DFT results

* Ag2Au6In (No. 12): r2SCAN R(450 nm) 51 %, R(550 nm) 74 %, R(633 nm) 86 %, R(650 nm) 88 %